Calculated properties

Formula & Symmetry & Method & Unit-cell volume (18 atoms) [Å³] & Volume per atom [Å³] \\
\hline
Rb2SiBrI5 & I4mm & GGA-PBEsol & 678.0 & 37.67 \\